First-principles data

Task: estimate the r2SCAN result for Sn3N4 (P31c).
Answer: unit cell volume 473.2 Å³, number of atoms in the cell 28 and volume per atom 16.90 Å³